- Ga3InN3As [No. 156]: PET-OMAD-S (machine-learned potential) volume of the conventional unit cell (8 atoms) 118.8 Å³, volume per atom 14.85 Å³
- ZnCoLi2H6 [No. 225]: DFT (PBEsol) conventional cell volume 295.6 Å³, number of atoms in the cell 40
- Ga2InP3 [No. 119]: PET-OMat-S (machine-learned potential) unit cell volume (Z = 2) 271.6 Å³, volume per atom 22.63 Å³
- Cs2PbF6 [P-3m1]: r2SCAN meta-GGA unit cell volume (9 atoms) 178.9 Å³
- Mn4FeGa [Immm]: r2SCAN+rVV10 cell volume (Z = 4) 314.2 Å³
- Ti13Ba2O22 [No. 64]: r2SCAN meta-GGA conventional cell volume (148 atoms) 1637 Å³, volume per atom 11.06 Å³
- SnPb [No. 221]: DFT (PBE) unit-cell volume (Z = 1) 60.16 Å³
- Pd6YCa [No. 51]: r2SCAN meta-GGA conventional cell volume 274.4 Å³, number of formula units Z 2
- Mg2SrP2O8 [No. 147]: mBEEF unit cell volume 186.9 Å³, number of formula units Z 1
- AgTaP2 [R-3m]: PET-OMAD-S (machine-learned potential) volume of the unit cell (hexagonal axes) 196.7 Å³, number of atoms in the cell 12
- CuSmS2 [No. 14]: r2SCAN meta-GGA cell volume V 309.3 Å³, number of formula units Z 4
- KCN [No. 59]: DFT (PBE) unit-cell volume 141.6 Å³, number of formula units Z 2
- cubic perovskite CdCsF3: revPBE volume of the conventional unit cell 99.41 Å³, number of formula units Z 1
- TaBiSrO6 [No. 163]: r2SCAN meta-GGA conventional cell volume (Z = 2) 275.0 Å³
- ScGa3O6 [No. 8]: DFT (PBE) cell volume V 233.2 Å³, number of atoms in the cell 20
- ZnIr2Ca2Si [No. 99]: DFT-LDA unit cell volume (Z = 1) 115.4 Å³
- MgIrPtGa [F-43m]: r2SCAN meta-GGA unit-cell volume 230.6 Å³, number of formula units Z 4
- AlPS4 [No. 23]: rev-vdW-DF2 volume of the unit cell (Z = 2) 291.2 Å³, volume per atom 24.27 Å³
- alpha-InCuSe2: optB86b-vdW unit cell volume (16 atoms) 397.8 Å³, volume per atom 24.86 Å³
- ZnCd2MgTe4 [No. 82]: PET-OMAD-S+D3(BJ) (machine-learned potential) cell volume V 498.0 Å³, number of formula units Z 2
- rock-salt NaH: vdW-DF3-opt2 cell volume (Z = 4) 109.8 Å³
- La2SbN [P4/nmm]: r2SCAN meta-GGA conventional cell volume (8 atoms) 217.6 Å³, volume per atom 27.20 Å³
- shandite-type Sn2Co3S2: HSE06+D3 volume of the unit cell (hexagonal axes, 21 atoms) 322.6 Å³, volume per atom 15.36 Å³
- BF2 [No. 14]: HSE06+D3 cell volume (Z = 4) 164.1 Å³
- kagome metal Bi5Ti3Cs: r2SCANh volume of the unit cell (9 atoms) 282.5 Å³
- rhombohedral Sb2Se3: PBE+D3(BJ) conventional cell volume (hexagonal axes) 393.4 Å³, number of atoms in the cell 15
- Nb3Hf2N5 [No. 166]: r2SCAN meta-GGA unit cell volume (hexagonal axes, 30 atoms) 332.7 Å³
- SnGd6Sb [No. 225]: r2SCAN meta-GGA unit cell volume (Z = 4) 929.6 Å³
- La3LuSe6 [Pnnm]: HSE06 hybrid DFT unit cell volume 1091 Å³, number of atoms in the cell 40
- La6BiS4 [Cmcm]: r2SCAN+rVV10 cell volume V 1242 Å³, number of atoms in the cell 44, volume per atom 28.22 Å³
- C12H24Ba2Cl2N4NiO18 [No. 2]: r2SCAN+U+rVV10 unit cell volume 664.0 Å³, number of formula units Z 1
- AuLaSrSi3 [No. 38]: r2SCAN meta-GGA volume of the conventional unit cell (Z = 4) 553.6 Å³